MgCdSi2As4 [I-4] by GGA-PBEsol → hole conductivity effective mass (directional harmonic mean) 0.199 mₑ, Voigt–Reuss–Hill shear modulus 29.67 GPa, Young's modulus (Voigt–Reuss–Hill average) 77.23 GPa, elastic constant C11 98.58 GPa, elastic constant C12 48.99 GPa
Sr2Fe3O3S2 [Pbam], at 300 K by r²SCAN → median heat-carrier MFP 4.7 nm, thermal-conductivity-weighted median phonon group velocity 2.6 km s⁻¹, median lifetime of heat-carrying phonons 1.6 ps
Na2(H6TeO6)(SO4) [Cc] by r²SCAN → average volume per atom 10.6 A^3/atom
Cs2MnSiO4 [Cmc21] by r²SCAN+U → average volume per atom 19.2 A^3/atom
BaNiSi [P4/nmm] by r²SCAN+rVV10 → exfoliation energy 40.8 meV Å⁻², energy of exfoliation 109 meV per atom, monolayer DOS at E_F 0.99 per eV per atom, monolayer WF 2.55 eV, layer thickness between outermost atomic planes 5.44 Å
PdPtB [Fdd2] by r²SCAN → R at λ = 450 nm 45 %, R at λ = 550 nm 49 %, R at λ = 633 nm 54 %, R at λ = 650 nm 54 %
Sb3AsTe6 [P21/m] by HSE06 + SOC → thermoelectric power of the undoped crystal at 300 K -308 μV/K, thermoelectric power of the undoped crystal at 600 K -183 μV/K, thermoelectric power of the undoped crystal at 900 K -136 μV/K
ScAgInSn [Pmmm] by r²SCAN → interband ε_2 at 3 eV 13, interband ε_2 at 5 eV 7.1